crystal & functional & unit cell volume (5 atoms) [Å³] \\
\hline
cubic perovskite BaTiO3 & LDA & 61.72 \\